r2SCAN+SOC gives cubic Ag3NaS2 (Fd-3m) a VB spin splitting of 0.00 meV, a VB spin-splitting coefficient α of 0.00 eV Å, a SOC-induced conduction-band spin splitting of 0.00 meV and a SOC-induced spin-splitting parameter α (conduction band) of 0.00 eV Å. r2SCAN+rVV10 gives trigonal Ta2C(01-11) grown on cubic GeTe(100) (remark: this method failed a lab check: work of separation) a work per unit area to separate the interface into two free surfaces of 2.07 J m⁻². r2SCAN predicts that Ni5ZnS (P4/mmm) has a volume per atom of 11 Å3/atom. r2SCAN gives V3FeAs4 (Pm) a product of resistivity and electron mean free path along the least favourable axis of 118 ×10⁻¹⁶ Ω m².